Computed values

Zn2HfZrN4 (zinc hafnium zirconium nitride) (P2/m)
functional: HSE06
remark: doubtful
me*: 0.53 m₀

intermetallic RhNi7 (Fm-3m)
functional: LDA
elastic stiffness constant C44: 157.8 GPa
maximum site-projected spin moment: 0.754 μ_B
E_MCA (positive: easy axis, negative: easy plane): 0.000 meV atom⁻¹
Ku: 0.000 MJ/m³
orbital magnetic moment of the most magnetic element: 0.044 μ_B
Hill-averaged Poisson ratio: 0.303

Pt2SSeTe2 (Pm)
functional: PBEsol
remark: doubtful: it relaxed to a cell whose proportions differ from the given one's by over 8%
lowest optical phonon frequency at Γ (imaginary shown as negative): 86.90 cm-1
electron-phonon mass enhancement parameter λ: 0.281
300 K electron mean free path: 9.329 nm

GdGeKS4 (P2_1)
functional: r2SCAN+rVV10
modulus of rigidity (G): 17.2 GPa
tensile modulus: 43.0 GPa
Poisson's ratio σ: 0.25
D_calc: 3.76 g/cm3
B: 27.6 GPa
elastic anisotropy (universal index): 1.0